Calculations on NiSbP (Cc) with DFT-r2SCAN yield a total spin moment per formula unit of 0.00 μB.